DFT results

With r2SCAN+rVV10 and r2SCAN, we obtain for Sr3PN (Pm-3m) a mean longitudinal polar phonon of 35 meV.